[r²SCAN] intermetallic RhPd₅In₆ (Cmmm, No. 65): electronic DOS at the Fermi energy = 0.36 per eV per atom
[r²SCAN] Ca₄SiP₄ (P4₂/nmc, No. 137): principal component of the electric field gradient at the calcium site = 1.18 ×10²¹ V/m², asymmetry parameter of the electric field gradient at Ca = 0.92, magnitude of CQ(Ca) = 1.17 MHz, highest zero-field quadrupole resonance frequency of the Ca nuclei = 0.227 MHz, principal component of the electric field gradient at the silicon site = 0.21 ×10²¹ V/m², asymmetry parameter of the electric field gradient at Si = 0.00